KGaSnS₄ (I-4); DFT (LDA); volume of the unit cell (Z = 2): 367.1 Å³
Zr₂AuCu (Cmmm); PET-OMat-S (machine-learned potential); volume of the unit cell (Z = 2): 150.0 Å³
Cr₂Pu₅S₁₂ (C2/m); DFT-r2SCAN; unit cell volume (38 atoms): 859.2 Å³; volume per atom: 22.61 Å³
ZrAgF₆ (Fm-3m); DFT-r2SCAN; conventional cell volume: 596.2 Å³; number of atoms in the cell: 32; volume per atom: 18.63 Å³